Formula & Space group & System & Method & Remark & Result \\
\hline
SbSiSe3 & R-3 & for T = 300 K & r2SCAN+rVV10 & - & lattice thermal conductivity 1.7 W/(m K); isotopically pure lattice thermal conductivity 1.8 W/(m K); lattice thermal conductivity in 100 nm grains 1.3 W/(m K); lattice thermal diffusivity 1.2 mm²/s; isochoric heat capacity 1.45 MJ/(m³ K); heat capacity weighted anharmonic linewidth percent of frequency 4.0 \\
ZrHfSbAs & P63mc & - & MS2 & doubtful: it includes the strain energy of another functional's geometry & energy relative to the P-6m2 order -0.702 meV/atom \\
BiGeTe3 & C2/m & holes & HSE06 with spin–orbit coupling & - & Seebeck coefficient at 600 K (doping 1e+18 per cm³) -31 μV/K; Seebeck coefficient at 600 K (doping 1e+19 per cm³) -22 μV/K; Seebeck coefficient at 600 K (doping 1e+20 per cm³) 56 μV/K; Seebeck coefficient at 600 K (doping 1e+21 per cm³) 64 μV/K \\
SnV3 & Cmcm & - & r2SCAN & With all its spins parallel, the crystal lies 100 meV per spin above this order in r2SCAN, which is far more than in the model. So its spins don't follow the model, and none of these values can be relied on & Curie Weiss temperature 133 K \\
Ga2Al2GeO8 & C2/m & - & PBEsol & - & mean electronic relative permittivity 3.587; long-wavelength refractive index (mean over directions) 1.894 \\
Mn6Nb6Ge4BSb & P-62m & double counting: fixed, bands: r2scan, kelvin: 600 & r2SCAN+DMFT at 600 K with a fixed double counting, paramagnetic & - & paramagnet's gap by DMFT 0.0 eV; paramagnet's largest lasting local moment along one axis by DMFT 0.93 μB; largest instantaneous local moment along one axis by DMFT 2.22 μB \\
La3SiN4F & Pnma & n-type carriers & r2SCAN with spin–orbit coupling & - & Seebeck coefficient at 600 K (doping 1e+18 per cm³) -646 μV/K; Seebeck coefficient at 600 K (doping 1e+19 per cm³) -448 μV/K; Seebeck coefficient at 600 K (doping 1e+20 per cm³) -256 μV/K; Seebeck coefficient at 600 K (doping 1e+21 per cm³) -96 μV/K \\
PtNiF6 & P-31c & - & r2SCAN+U & - & mean Bader basin volume (Ni) 8.7 Å³; mean Bader basin volume (Pt) 12.0 Å³; mean Bader basin volume (F) 12.2 Å³ \\